Calculated properties

Compound  Space group  Method  Result
Mg4NiAu3  P4/mmm  r²SCAN  number of 3d electrons per nickel atom in filled states 9.1; occupied Ni 3d band center relative to the Fermi level -1.45 eV; number of 5d electrons per gold atom in filled states 9.8; occupied Au 5d band center relative to the Fermi level -5.12 eV
monoclinic Tl2ScPaTe4  P2/m  r2SCAN+rVV10  number of 5f electrons per protactinium atom in filled states 1.9; occupied Pa 5f band center relative to the Fermi level -0.87 eV; number of 5s electrons per tellurium atom in filled states 1.7; occupied Te 5s band center relative to the Fermi level -11.78 eV; number of 5p electrons per tellurium atom in filled states 4.4; occupied Te 5p band center relative to the Fermi level -3.31 eV
TlPF6  R-3  r²SCAN  number of 2p electrons per fluorine atom in filled states 5.5; band center ε_2p − E_VBM of occupied F states -3.05 eV
YMg2Al2  I4/mmm  r²SCAN  number of 4d electrons per yttrium atom in filled states 2.1; occupied Y 4d band center relative to the Fermi level -1.73 eV; number of 3p electrons per aluminum atom in filled states 3.0; occupied Al 3p band center relative to the Fermi level -2.20 eV
orthorhombic Cs2PdI2Cl2  Pmm2  r2SCAN+rVV10  number of 3p electrons per chlorine atom in filled states 5.6; band center ε_3p − E_VBM of occupied Cl states -2.39 eV
rhombohedral CeZnAsN  R-3m  r²SCAN  number of 4s electrons per arsenic atom in filled states 1.7; band center ε_4s − E_VBM of occupied As states -10.87 eV; number of 4p electrons per arsenic atom in filled states 4.4; band center ε_4p − E_VBM of occupied As states -2.62 eV; number of 2p electrons per nitrogen atom in filled states 3.7; band center ε_2p − E_VBM of occupied N states -2.44 eV
trigonal BaLaPt2Zn2  P-3m1  r²SCAN  number of 5p electrons per barium atom in filled states 6.0; occupied Ba 5p band center relative to the Fermi level -13.89 eV; number of 5d electrons per lanthanum atom in filled states 2.4; occupied La 5d band center relative to the Fermi level -2.87 eV; number of 4f electrons per lanthanum atom in filled states 0.2; occupied La 4f band center relative to the Fermi level -2.25 eV
Ni2PdSe4  Fd-3m  r²SCAN  number of 3d electrons per nickel atom in filled states 8.6; occupied Ni 3d band center relative to the Fermi level -2.76 eV; number of 4d electrons per palladium atom in filled states 9.1; occupied Pd 4d band center relative to the Fermi level -3.09 eV; number of 4p electrons per selenium atom in filled states 4.4; occupied Se 4p band center relative to the Fermi level -4.15 eV
C17H11CoN3O4  Pc  r2SCAN+rVV10  number of 3d electrons per cobalt atom in filled states 7.2; band center ε_3d − E_VBM of occupied Co states -1.85 eV; number of 2p electrons per carbon atom in filled states 2.5; band center ε_2p − E_VBM of occupied C states -5.81 eV; number of 2p electrons per oxygen atom in filled states 4.7; band center ε_2p − E_VBM of occupied O states -4.08 eV
orthorhombic VFeAs2  Pmc21  r²SCAN  number of 4p electrons per arsenic atom in filled states 3.8; occupied As 4p band center relative to the Fermi level -3.81 eV
orthorhombic CoRh6Ir5  Immm  r²SCAN  number of 3d electrons per cobalt atom in filled states 7.6; occupied Co 3d band center relative to the Fermi level -2.79 eV; number of 4d electrons per rhodium atom in filled states 8.2; occupied Rh 4d band center relative to the Fermi level -3.35 eV; number of 5d electrons per iridium atom in filled states 7.8; occupied Ir 5d band center relative to the Fermi level -3.71 eV
tetragonal NaCd2AlSe4  I-42m  r2SCAN+rVV10  number of 4d electrons per cadmium atom in filled states 10; band center ε_4d − E_VBM of occupied Cd states -7.66 eV; number of 3p electrons per aluminum atom in filled states 1.7; number of 4p electrons per selenium atom in filled states 5.0; band center ε_4p − E_VBM of occupied Se states -1.71 eV
monoclinic Sr2I3Cl  C2/m  r2SCAN+rVV10  number of 5p electrons per iodine atom in filled states 5.7; band center ε_5p − E_VBM of occupied I states -1.14 eV; number of 3p electrons per chlorine atom in filled states 5.8; band center ε_3p − E_VBM of occupied Cl states -3.09 eV
monoclinic Ba8PdPtAu2  P2/m  r²SCAN  number of 5d electrons per gold atom in filled states 9.8; occupied Au 5d band center relative to the Fermi level -4.88 eV
tetragonal Mg4NiCu  P4/mcc  r²SCAN  number of 3d electrons per nickel atom in filled states 9.1; occupied Ni 3d band center relative to the Fermi level -1.61 eV; number of 3d electrons per copper atom in filled states 9.9; occupied Cu 3d band center relative to the Fermi level -3.30 eV
Ag2CdGeO4  I-4  r²SCAN  number of 4d electrons per silver atom in filled states 9.9; occupied Ag 4d band center relative to the Fermi level -2.44 eV; number of 4d electrons per cadmium atom in filled states 9.9; occupied Cd 4d band center relative to the Fermi level -7.77 eV; number of 4s electrons per germanium atom in filled states 0.5; occupied Ge 4s band center relative to the Fermi level -7.78 eV